Calculated properties

According to DFT-r2SCAN, Al₂TiGe (I4/mmm, #139) has a reflectance dip wavelength of 560 nm and a reflectance at the dip minimum of 56 %.

According to r2SCAN+rVV10, TaBSe (R3̄m, #166) has a reflectance dip wavelength of 520 nm and a reflectance at the dip minimum of 35 %.

At the DFT-r2SCAN level, AlAgMgSc (F4̄3m, #216) shows a reflectance dip wavelength of 470 nm and a reflectance at the dip minimum of 38 %.

According to DFT-r2SCAN, Ga₄Ag₄Y₃ (Immm, #71) has a reflectance dip wavelength of 430 nm and a reflectance at the dip minimum of 39 %.

At the DFT-r2SCAN level, polydymite (Ni₃S₄) shows a reflectance dip wavelength of 490 nm and a reflectance at the dip minimum of 42 %.

At the DFT-r2SCAN level, ZrSb (P213) shows a reflectance dip wavelength of 420 nm and a reflectance at the dip minimum of 42 %.

At the DFT-r2SCAN level, Ir₂MoV (P4/mmm, #123) shows a reflectance dip wavelength of 690 nm and a reflectance at the dip minimum of 59 %.

At the r2SCAN+rVV10 level, 1T-TiSe₂ (P3̄m1, #164) shows a reflectance dip wavelength of 490 nm and a reflectance at the dip minimum of 24 %.

At the DFT-r2SCAN level, Au₂RhLa₃ (C2/m, #12) shows a reflectance dip wavelength of 480 nm and a reflectance at the dip minimum of 39 %.

At the DFT-r2SCAN level, GaRu₂P (P4/mmm, #123) shows a reflectance dip wavelength of 700 nm and a reflectance at the dip minimum of 41 %.

According to DFT-r2SCAN, Ag2PdSn (F-43m) has a reflectance dip wavelength of 570 nm and a reflectance at the dip minimum of 17 %.

At the DFT-r2SCAN level, MgRuAs (P-62m) shows a reflectance dip wavelength of 490 nm and a reflectance at the dip minimum of 40 %.